{"formula": "Ti2GaSi", "sg": "P21/m", "xc": "DFT-r2SCAN", "absorption of a small sphere in water (400 to 700 nm) [μm²/μm³]": 15, "absorption of a small sphere in water (700 to 1350 nm) [μm²/μm³]": 5.5}
{"formula": "LiZn(CO3)(OH)", "sg": "Pmn21", "case": "native hydrogen interstitial (H_i), under the most favorable growth conditions for the defect", "xc": "r2SCAN with HSE06 band edges", "formation energy with Fermi level at valence band top (charge +1) [eV]": -1.56, "formation energy with Fermi level at valence band top (charge -1) [eV]": 5.85}